Calculated properties

Calculations on the 119Sn nuclear gamma resonance (NGR) spectrum of BaIrSnGe2 (I4mm, No. 107) with r2SCAN yield an isomer shift against CaSnO3 or SnO2 (Sn) of 2.15 mm/s, a quadrupole splitting (Sn) of 1.12 mm/s, a field gradient Vzz (Sn) of -13.6 ×10²¹ V/m² and a field gradient's asymmetry (Sn) of 0.00.
Calculations on the 119Sn nuclear gamma resonance (NGR) spectrum of CaLaAuSn (F-43m, No. 216) with r2SCAN yield an isomer shift against CaSnO3 or SnO2 (Sn) of 2.01 mm/s and a quadrupole splitting (Sn) of 0.00 mm/s.
With r²SCAN+rVV10, we obtain for the 119Sn nuclear gamma resonance (NGR) spectrum of La4SnSiTe2 (P2/m, No. 10) an isomer shift against CaSnO3 or SnO2 (Sn) of 2.02 mm/s, a quadrupole splitting (Sn) of -0.22 mm/s, a field gradient Vzz (Sn) of 2.32 ×10²¹ V/m² and a field gradient's asymmetry (Sn) of 0.92.
With r2SCAN, we obtain for the 119Sn nuclear gamma resonance (NGR) spectrum of Y4InSnO (Cmcm, No. 63) an isomer shift against CaSnO3 or SnO2 (Sn) of 1.73 mm/s, a quadrupole splitting (Sn) of -0.33 mm/s, a field gradient Vzz (Sn) of 3.79 ×10²¹ V/m² and a field gradient's asymmetry (Sn) of 0.59.
With r²SCAN+rVV10, we obtain for the 119Sn nuclear gamma resonance (NGR) spectrum of Sr4Pb3SnTe8 (R-3m, No. 166) an isomer shift against CaSnO3 or SnO2 (Sn) of 3.84 mm/s, a quadrupole splitting (Sn) of -0.09 mm/s, a field gradient Vzz (Sn) of 1.04 ×10²¹ V/m² and a field gradient's asymmetry (Sn) of 0.00.
With r²SCAN+rVV10, we obtain for the 119Sn nuclear gamma resonance (NGR) spectrum of Ba2NpSnS6 (P2_1/c, No. 14) an isomer shift against CaSnO3 or SnO2 (Sn) of 1.10 mm/s, a quadrupole splitting (Sn) of -0.10 mm/s, a field gradient Vzz (Sn) of 1.05 ×10²¹ V/m² and a field gradient's asymmetry (Sn) of 0.96.
Calculations on the 119Sn nuclear gamma resonance (NGR) spectrum of TiCuSn (P6_3mc, No. 186) with r2SCAN yield an isomer shift against CaSnO3 or SnO2 (Sn) of 1.53 mm/s, a quadrupole splitting (Sn) of -0.71 mm/s, a field gradient Vzz (Sn) of 8.51 ×10²¹ V/m² and a field gradient's asymmetry (Sn) of 0.02.
Calculations on the 119Sn nuclear gamma resonance (NGR) spectrum of Ag15Al4Sn (P4/mmm, No. 123) with r2SCAN yield an isomer shift against CaSnO3 or SnO2 (Sn) of 2.11 mm/s, a quadrupole splitting (Sn) of -0.17 mm/s, a field gradient Vzz (Sn) of 2.06 ×10²¹ V/m² and a field gradient's asymmetry (Sn) of 0.00.
With r²SCAN+rVV10, we obtain for the 119Sn Mössbauer spectrum of La2YSnN (P4/mmm) an isomer shift against CaSnO3 or SnO2 (Sn) of 1.75 mm/s, a quadrupole splitting (Sn) of 0.63 mm/s, a field gradient Vzz (Sn) of -7.63 ×10²¹ V/m² and a field gradient's asymmetry (Sn) of 0.00.
Calculations on the 119Sn nuclear gamma resonance (NGR) spectrum of NiZnSn (F-43m, No. 216) with r2SCAN yield an isomer shift against CaSnO3 or SnO2 (Sn) of 1.76 mm/s and a quadrupole splitting (Sn) of 0.00 mm/s.
Calculations on the 119Sn Mössbauer spectrum of HfCoSn (P-62m) with r2SCAN yield an isomer shift against CaSnO3 or SnO2 (Sn) of 1.47 mm/s, a quadrupole splitting (Sn) of 0.38 mm/s, a field gradient Vzz (Sn) of -4.36 ×10²¹ V/m² and a field gradient's asymmetry (Sn) of 0.50.
With r2SCAN, we obtain for the 119Sn nuclear gamma resonance (NGR) spectrum of Fe2Sn(PO4)3 (R-3c, No. 167) an isomer shift against CaSnO3 or SnO2 (Sn) of 2.37 mm/s, a quadrupole splitting (Sn) of 0.71 mm/s, a field gradient Vzz (Sn) of -8.52 ×10²¹ V/m² and a field gradient's asymmetry (Sn) of 0.00.